DFT results

CoO4Pd in P2/m, double counting: fixed, kelvin: 600 by PBEsol+DMFT at 600 K with a fixed double counting, paramagnetic => energy gap from paramagnetic DMFT 0.0 eV, m*/m_band (DMFT) 3.6, γ per formula unit (DMFT) 53.2 mJ/(mol K²), largest long-lived local moment along one axis in paramagnetic DMFT 0.8 μ_B, largest unscreened (instantaneous) local moment along one axis within DMFT 1.54 μ_B
V3SbH in Ama2 by PBEsol+DMFT at 600 K with a fixed double counting, paramagnetic => energy gap from paramagnetic DMFT 0.0 eV, m*/m_band (DMFT) 1.3, γ per formula unit (DMFT) 8.7 mJ/(mol K²), largest unscreened (instantaneous) local moment along one axis within DMFT 1.90 μ_B, largest long-lived local moment along one axis in paramagnetic DMFT 0.2 μ_B
Cl6LiMoRb2 in R3, double counting: following, kelvin: 1200 by PBEsol+DMFT at 1200 K, paramagnetic => energy gap from paramagnetic DMFT 1.2 eV, largest long-lived local moment along one axis in paramagnetic DMFT 2.8 μ_B, largest unscreened (instantaneous) local moment along one axis within DMFT 3.00 μ_B
LiRh2O4 in Fd-3m, double counting: following, kelvin: 600 by PBEsol+DMFT at 600 K, paramagnetic => energy gap from paramagnetic DMFT 0.0 eV, m*/m_band (DMFT) 1.4, γ per formula unit (DMFT) 29.7 mJ/(mol K²), largest long-lived local moment along one axis in paramagnetic DMFT 0.3 μ_B, largest unscreened (instantaneous) local moment along one axis within DMFT 1.22 μ_B